When amorphous Si78H22 (2.140 g/cm3) is calculated with r2SCAN+rVV10 (remark: a learned potential made the glass), the ⟨Z*⟩ of H is -0.63 e and the ⟨Z*⟩ of Si is 0.18 e. When amorphous Sb34Ge5Se56S5 is calculated with r2SCAN+rVV10 (remark: a learned potential made the glass), the ⟨Z*⟩ of Ge is 2.59 e, the ⟨Z*⟩ of S is -2.02 e, the ⟨Z*⟩ of Sb is 3.14 e and the ⟨Z*⟩ of Se is -1.95 e. We ran r2SCAN+rVV10 on amorphous Ti38Zr30Nb19Si13 oxide (remark: a learned potential made the glass) and found that its ⟨Z*⟩ of Nb is 5.93 e, its ⟨Z*⟩ of O is -2.43 e, its ⟨Z*⟩ of Si is 3.85 e, its ⟨Z*⟩ of Ti is 4.88 e and its ⟨Z*⟩ of Zr is 5.38 e. We ran r2SCAN+rVV10 on amorphous Si62H38 (1.868 g/cm3) (remark: a learned potential made the glass) and found that its ⟨Z*⟩ of H is -0.56 e and its ⟨Z*⟩ of Si is 0.34 e. We ran r2SCAN+rVV10 on amorphous 49.1Ta2O5-26.3Ga2O3-24.6HfO2 (mol%) (remark: a learned potential made the glass) and found that its ⟨Z*⟩ of Ga is 3.22 e, its ⟨Z*⟩ of Hf is 5.03 e, its ⟨Z*⟩ of O is -2.30 e and its ⟨Z*⟩ of Ta is 5.73 e. When amorphous Ge25Se70S5 is calculated with r2SCAN+rVV10 (remark: a learned potential made the glass), the ⟨Z*⟩ of Ge is 2.34 e, the ⟨Z*⟩ of S is -1.42 e and the ⟨Z*⟩ of Se is -0.73 e. When amorphous Hf31La24Sr24Al21 oxide is calculated with r2SCAN+rVV10 (remark: a learned potential made the glass), the ⟨Z*⟩ of Al is 2.66 e, the ⟨Z*⟩ of Hf is 4.55 e, the ⟨Z*⟩ of La is 4.04 e, the ⟨Z*⟩ of O is -2.30 e and the ⟨Z*⟩ of Sr is 2.51 e. When amorphous Si62Al38 oxynitride with 50% N is calculated with r2SCAN+rVV10 (remark: a learned potential made the glass), the ⟨Z*⟩ of Al is 2.80 e, the ⟨Z*⟩ of N is -2.28 e, the ⟨Z*⟩ of O is -1.94 e and the ⟨Z*⟩ of Si is 3.21 e. When amorphous Al82Ti13Ta5 oxide is calculated with r2SCAN+rVV10 (remark: a learned potential made the glass), the ⟨Z*⟩ of Al is 2.91 e, the ⟨Z*⟩ of O is -1.98 e, the ⟨Z*⟩ of Ta is 5.26 e and the ⟨Z*⟩ of Ti is 4.24 e. When amorphous 83.7TiO2-16.3Ta2O5 (mol%) is calculated with r2SCAN+rVV10 (remark: a learned potential made the glass), the ⟨Z*⟩ of O is -2.63 e, the ⟨Z*⟩ of Ta is 6.56 e and the ⟨Z*⟩ of Ti is 5.32 e. We ran r2SCAN+rVV10 on amorphous Zn49In35Ga16 oxide (remark: a learned potential made the glass) and found that its ⟨Z*⟩ of Ga is 2.91 e, its ⟨Z*⟩ of In is 3.18 e, its ⟨Z*⟩ of O is -2.09 e and its ⟨Z*⟩ of Zn is 2.13 e.